Simulation summary

compound, symmetry, theory, result
Br6InKTh, P-31c, r2SCAN+rVV10, nearest-neighbour bond length d(Th–Br) 2.84 Å; nearest-neighbour bond length d(In–Br) 3.25 Å; nearest-neighbour bond length d(K–Br) 3.26 Å
AlRuSc4, F-43m, DFT (r2SCAN), nearest-neighbour bond length d(Sc–Ru) 2.61 Å; Al–Al nearest-neighbor distance 2.85 Å; nearest-neighbour bond length d(Sc–Al) 3.03 Å
BaFeSi, Cmcm, r2SCAN+rVV10, nearest-neighbour bond length d(Fe–Si) 2.32 Å; nearest-neighbour bond length d(Ba–Fe) 3.37 Å
K2HoYSe4, P2/m, r2SCAN+rVV10, nearest-neighbour bond length d(Ho–Se) 2.86 Å; nearest-neighbour bond length d(Y–Se) 2.87 Å; nearest-neighbour bond length d(K–Se) 3.26 Å
HNNa2O3S, Pccn, DFT (r2SCAN), nearest-neighbour bond length d(N–H) 1.02 Å; nearest-neighbour bond length d(S–O) 1.48 Å; nearest-neighbour bond length d(Na–O) 2.32 Å
BaMnO8V2, C2/m, r2SCAN+U, nearest-neighbour bond length d(V–O) 1.66 Å; nearest-neighbour bond length d(Mn–O) 1.86 Å; nearest-neighbour bond length d(Ba–O) 2.74 Å
FeN3Np2, Immm, DFT (r2SCAN), nearest-neighbour bond length d(Fe–N) 1.87 Å; nearest-neighbour bond length d(Np–N) 2.32 Å
C4H2Cl2N4O3, P21/c, r2SCAN+rVV10, nearest-neighbour bond length d(H–O) 0.97 Å; nearest-neighbour bond length d(C–N) 1.27 Å; nearest-neighbour bond length d(O–N) 1.35 Å; nearest-neighbour bond length d(C–Cl) 1.71 Å
Cd4Al6O12S, I-43m, DFT (r2SCAN), nearest-neighbour bond length d(Al–O) 1.75 Å; nearest-neighbour bond length d(Cd–O) 2.20 Å; nearest-neighbour bond length d(Cd–S) 2.54 Å
Tl2AuF8, C2/m, DFT (r2SCAN), nearest-neighbour bond length d(Au–F) 2.09 Å; nearest-neighbour bond length d(Tl–F) 2.16 Å
As5Co5Nb4, I-4, DFT (r2SCAN), nearest-neighbour bond length d(Nb–Co) 2.38 Å; nearest-neighbour bond length d(Co–As) 2.40 Å
As4Ba4Si, P42/nmc, r2SCAN+rVV10, nearest-neighbour bond length d(Si–As) 2.42 Å; nearest-neighbour bond length d(Ba–Si) 3.31 Å
Hf (hafnium), Fm-3m, DFT (r2SCAN), Hf–Hf nearest-neighbor distance 3.17 Å
Cu5I6Li, P3m1, r2SCAN+rVV10, nearest-neighbour bond length d(Cu–I) 2.57 Å; nearest-neighbour bond length d(Li–I) 2.61 Å
Rb3InBr4, I4/mmm, r2SCAN+rVV10, nearest-neighbour bond length d(In–Br) 3.31 Å; nearest-neighbour bond length d(Rb–Br) 3.38 Å
NiPuS3Sr, Cmcm, DFT (r2SCAN), nearest-neighbour bond length d(Ni–S) 2.28 Å; nearest-neighbour bond length d(Pu–S) 2.71 Å; nearest-neighbour bond length d(Sr–S) 2.98 Å
Ag15Ca2Sr2, R-3m, DFT (r2SCAN), Ag–Ag nearest-neighbor distance 2.80 Å; nearest-neighbour bond length d(Ca–Ag) 2.95 Å; nearest-neighbour bond length d(Sr–Ag) 3.35 Å
F4O2Zn2, C2/m, r2SCAN+rVV10, O–O nearest-neighbor distance 1.21 Å; nearest-neighbour bond length d(Zn–F) 2.03 Å
In2SnY, I-4m2, DFT (r2SCAN), nearest-neighbour bond length d(In–Sn) 3.16 Å; nearest-neighbour bond length d(Y–In) 3.16 Å
Ir5Nb2Ti, Pbam, DFT (r2SCAN), nearest-neighbour bond length d(Nb–Ir) 2.68 Å; nearest-neighbour bond length d(Ti–Ir) 2.68 Å
Ni8PtV2, C2/m, DFT (r2SCAN), nearest-neighbour bond length d(V–Ni) 2.42 Å; Ni–Ni nearest-neighbor distance 2.47 Å; nearest-neighbour bond length d(Ni–Pt) 2.54 Å
GeRhS, P21, DFT (r2SCAN), nearest-neighbour bond length d(Rh–S) 2.32 Å; nearest-neighbour bond length d(Ge–S) 2.36 Å; nearest-neighbour bond length d(Rh–Ge) 2.39 Å
IrNb6Ta, Pm-3, DFT (r2SCAN), Nb–Nb nearest-neighbor distance 2.57 Å; nearest-neighbour bond length d(Nb–Ir) 2.91 Å; nearest-neighbour bond length d(Ta–Nb) 2.92 Å
Au5Ca6Pt, Cmmm, DFT (r2SCAN), nearest-neighbour bond length d(Ca–Pt) 3.05 Å; nearest-neighbour bond length d(Ca–Au) 3.07 Å
AlBiIn2S6, C2/c, r2SCAN+rVV10, nearest-neighbour bond length d(Al–S) 2.25 Å; nearest-neighbour bond length d(In–S) 2.47 Å; nearest-neighbour bond length d(Bi–S) 2.80 Å
Ni4P4Ti2Zr, Pm, DFT (r2SCAN), nearest-neighbour bond length d(Ni–P) 2.24 Å; nearest-neighbour bond length d(Ti–P) 2.41 Å; nearest-neighbour bond length d(Zr–P) 2.60 Å
Ca2IrO6Sr2, C2, DFT (r2SCAN), nearest-neighbour bond length d(Ir–O) 2.00 Å; nearest-neighbour bond length d(Ca–O) 2.30 Å; nearest-neighbour bond length d(Sr–O) 2.51 Å
As2CaCoNi, I-4m2, DFT (r2SCAN), nearest-neighbour bond length d(Co–As) 2.35 Å; nearest-neighbour bond length d(Ni–As) 2.35 Å; nearest-neighbour bond length d(Ca–As) 3.12 Å
AcNaP2S6, P-1, DFT (r2SCAN), nearest-neighbour bond length d(P–S) 2.01 Å; nearest-neighbour bond length d(Na–S) 2.85 Å; nearest-neighbour bond length d(Ac–S) 3.03 Å
CoNi3Sc2, R-3m, DFT (r2SCAN), nearest-neighbour bond length d(Co–Ni) 2.42 Å; nearest-neighbour bond length d(Sc–Ni) 2.84 Å
O12Pu3Rb2Zn, P-1, r2SCAN+U, nearest-neighbour bond length d(Pu–O) 1.83 Å; nearest-neighbour bond length d(Zn–O) 2.03 Å; nearest-neighbour bond length d(Rb–O) 3.20 Å
CrMn2O12P3, C2/c, r2SCAN+U, nearest-neighbour bond length d(P–O) 1.49 Å; nearest-neighbour bond length d(Mn–O) 1.85 Å; nearest-neighbour bond length d(Cr–O) 1.99 Å